Calculated properties

According to r2SCAN+rVV10, Pb4MgSe5 (C2/m) has a unit cell volume (20 atoms) of 545.4 Å³ and a volume per atom of 27.27 Å³.